Formula & Space group & System & Functional & Remark & Result \\
\hline
Y₂BeO₄ & Pnma & p-type conduction & HSE06 + SOC & - & peak τ-scaled power factor σS²/τ at 300 K 7.5 ×10¹⁰ W/(m K² s); peak τ-scaled power factor σS²/τ at 900 K 20 ×10¹⁰ W/(m K² s) \\
CuGaTeSe & I2₁2₁2₁ & electrons in the conduction band & HSE06 + SOC & - & peak τ-scaled power factor σS²/τ at 300 K 3.3 ×10¹⁰ W/(m K² s); peak τ-scaled power factor σS²/τ at 600 K 12 ×10¹⁰ W/(m K² s); peak τ-scaled power factor σS²/τ at 900 K 25 ×10¹⁰ W/(m K² s) \\
Ba2InGaS5 & Cmc21 & electrons & HSE06 + SOC & - & peak τ-scaled power factor σS²/τ at 300 K 8.8 ×10¹⁰ W/(m K² s); peak τ-scaled power factor σS²/τ at 600 K 18 ×10¹⁰ W/(m K² s); peak τ-scaled power factor σS²/τ at 900 K 28 ×10¹⁰ W/(m K² s) \\
Ga2TeSe4 & I4/m & electrons & r2SCAN + SOC & - & maximum power factor per unit relaxation time (PF/τ) for Seebeck magnitudes ≥ 100 μV/K at 300 K 18 ×10¹⁰ W/(m K² s) \\
HgZnSeS & R3m & p-type conduction & r2SCAN + SOC & The undoped crystal's own electrons and holes change the coefficient by 10 μV/K or more up to 10¹⁸ per cm³ at 600 K and up to 10¹⁹ at 900 K, and the second set's often at heavier doping and lower temperature too. Those values hang on the gap, and on giving electrons and holes the same relaxation time. r2SCAN usually makes a gap too narrow. HSE06 gives these bands a gap of 1.18 eV & peak τ-scaled power factor σS²/τ at 300 K 11 ×10¹⁰ W/(m K² s); peak τ-scaled power factor σS²/τ at 600 K 36 ×10¹⁰ W/(m K² s); peak τ-scaled power factor σS²/τ at 900 K 64 ×10¹⁰ W/(m K² s) \\
AgInTe₂ & Pna2₁ & electrons in the conduction band & HSE06 + SOC & - & maximum power factor per unit relaxation time (PF/τ) for Seebeck magnitudes ≥ 100 μV/K at 900 K 5.4 ×10¹⁰ W/(m K² s) \\
SmRh3C & Pm-3m & electrons & HSE06 hybrid DFT & - & peak τ-scaled power factor σS²/τ at 300 K 0.71 ×10¹⁰ W/(m K² s); peak τ-scaled power factor σS²/τ at 600 K 2.5 ×10¹⁰ W/(m K² s); peak τ-scaled power factor σS²/τ at 900 K 4.8 ×10¹⁰ W/(m K² s) \\
Ag₂CuSbSe₄ & I4̄2m & electrons in the conduction band & r2SCAN + SOC & The undoped crystal's own electrons and holes change the coefficient by 10 μV/K or more up to 10²⁰ per cm³ at 300 K, up to 10²⁰ at 600 K and up to 10²¹ at 900 K, and the second set's often at heavier doping and lower temperature too. Those values, of which some even have their sign reversed, hang on the overlap, and on giving electrons and holes the same relaxation time. r2SCAN can close a real gap & peak τ-scaled power factor σS²/τ at 300 K 3.5 ×10¹⁰ W/(m K² s); peak τ-scaled power factor σS²/τ at 600 K 13 ×10¹⁰ W/(m K² s); peak τ-scaled power factor σS²/τ at 900 K 17 ×10¹⁰ W/(m K² s) \\
ZnSnSbAs & Cc & holes & HSE06 + SOC & - & peak τ-scaled power factor σS²/τ at 300 K 4.5 ×10¹⁰ W/(m K² s); peak τ-scaled power factor σS²/τ at 600 K 17 ×10¹⁰ W/(m K² s); peak τ-scaled power factor σS²/τ at 900 K 36 ×10¹⁰ W/(m K² s) \\
Y₂O₂(CN₂) & P3̄m1 & electrons in the conduction band & HSE06 + SOC & - & maximum power factor per unit relaxation time (PF/τ) for Seebeck magnitudes ≥ 100 μV/K at 600 K 11 ×10¹⁰ W/(m K² s) \\
Sr₂CaAs₂ & Ibam & electrons in the conduction band & HSE06 + SOC & - & maximum power factor per unit relaxation time (PF/τ) for Seebeck magnitudes ≥ 100 μV/K at 300 K 1.9 ×10¹⁰ W/(m K² s); maximum power factor per unit relaxation time (PF/τ) for Seebeck magnitudes ≥ 100 μV/K at 600 K 15 ×10¹⁰ W/(m K² s) \\
Na3GaF6 & P21/c & electrons & r2SCAN + SOC & - & peak τ-scaled power factor σS²/τ at 300 K 3.2 ×10¹⁰ W/(m K² s); peak τ-scaled power factor σS²/τ at 600 K 8.8 ×10¹⁰ W/(m K² s); peak τ-scaled power factor σS²/τ at 900 K 16 ×10¹⁰ W/(m K² s) \\
Y2MgZrO6 & P21/c & electrons & r2SCAN + SOC & - & peak τ-scaled power factor σS²/τ at 300 K 4.6 ×10¹⁰ W/(m K² s); peak τ-scaled power factor σS²/τ at 600 K 10 ×10¹⁰ W/(m K² s); peak τ-scaled power factor σS²/τ at 900 K 14 ×10¹⁰ W/(m K² s) \\
ScAlSe₃ & Ama2 & electrons in the conduction band & r2SCAN + SOC & - & peak τ-scaled power factor σS²/τ at 300 K 14 ×10¹⁰ W/(m K² s); peak τ-scaled power factor σS²/τ at 600 K 34 ×10¹⁰ W/(m K² s); peak τ-scaled power factor σS²/τ at 900 K 44 ×10¹⁰ W/(m K² s) \\
chalcopyrite GaAlAs₂ & - & p-type conduction & HSE06 + SOC & - & peak τ-scaled power factor σS²/τ at 300 K 9.1 ×10¹⁰ W/(m K² s); peak τ-scaled power factor σS²/τ at 600 K 33 ×10¹⁰ W/(m K² s); peak τ-scaled power factor σS²/τ at 900 K 65 ×10¹⁰ W/(m K² s) \\
Nb₂NiSe₂S₄ & C2/m & p-type conduction & HSE06 + SOC & - & peak τ-scaled power factor σS²/τ at 300 K 0.10 ×10¹⁰ W/(m K² s) \\
HgZnTe2 & I-42d & electrons & HSE06 + SOC & - & peak τ-scaled power factor σS²/τ at 300 K 0.97 ×10¹⁰ W/(m K² s); peak τ-scaled power factor σS²/τ at 600 K 2.6 ×10¹⁰ W/(m K² s); peak τ-scaled power factor σS²/τ at 900 K 5.1 ×10¹⁰ W/(m K² s) \\
MgHg₂Se₃ & Imm2 & p-type conduction & r2SCAN + SOC & The undoped crystal's own electrons and holes change the coefficient by 10 μV/K or more up to 10¹⁸ per cm³ at 600 K and up to 10¹⁹ at 900 K, and the second set's often at heavier doping and lower temperature too. Those values, of which some even have their sign reversed, hang on the gap, and on giving electrons and holes the same relaxation time. r2SCAN usually makes a gap too narrow. HSE06 gives these bands a gap of 0.88 eV & maximum power factor per unit relaxation time (PF/τ) for Seebeck magnitudes ≥ 100 μV/K at 300 K 7.9 ×10¹⁰ W/(m K² s) \\
In₄As₃P & Pmm2 & electrons in the conduction band & HSE06 + SOC & - & peak τ-scaled power factor σS²/τ at 300 K 0.77 ×10¹⁰ W/(m K² s); peak τ-scaled power factor σS²/τ at 600 K 2.1 ×10¹⁰ W/(m K² s); peak τ-scaled power factor σS²/τ at 900 K 3.9 ×10¹⁰ W/(m K² s) \\
MoSb2O6 & P-1 & electrons & HSE06 + SOC & - & peak τ-scaled power factor σS²/τ at 300 K 6.4 ×10¹⁰ W/(m K² s); peak τ-scaled power factor σS²/τ at 600 K 11 ×10¹⁰ W/(m K² s); peak τ-scaled power factor σS²/τ at 900 K 14 ×10¹⁰ W/(m K² s) \\
BaTaVO₆ & P3 & p-type conduction & HSE06 + SOC & - & peak τ-scaled power factor σS²/τ at 300 K 16 ×10¹⁰ W/(m K² s); peak τ-scaled power factor σS²/τ at 600 K 29 ×10¹⁰ W/(m K² s); peak τ-scaled power factor σS²/τ at 900 K 31 ×10¹⁰ W/(m K² s) \\
KCrO3Cl & P21/c & holes & r2SCAN + SOC & The holes are so heavy that they may hop rather than move in bands, which the calculation assumes & peak τ-scaled power factor σS²/τ at 300 K 9.4 ×10¹⁰ W/(m K² s); peak τ-scaled power factor σS²/τ at 600 K 7.8 ×10¹⁰ W/(m K² s); peak τ-scaled power factor σS²/τ at 900 K 6.8 ×10¹⁰ W/(m K² s) \\
ZnAlF₅ & Immm & p-type conduction & r2SCAN + SOC & The holes are so heavy that they may hop rather than move in bands, which the calculation assumes & peak τ-scaled power factor σS²/τ at 300 K 12 ×10¹⁰ W/(m K² s); peak τ-scaled power factor σS²/τ at 600 K 18 ×10¹⁰ W/(m K² s); peak τ-scaled power factor σS²/τ at 900 K 21 ×10¹⁰ W/(m K² s) \\
BiB2O4F & P32 & holes & HSE06 + SOC & - & peak τ-scaled power factor σS²/τ at 300 K 19 ×10¹⁰ W/(m K² s); peak τ-scaled power factor σS²/τ at 600 K 27 ×10¹⁰ W/(m K² s); peak τ-scaled power factor σS²/τ at 900 K 28 ×10¹⁰ W/(m K² s) \\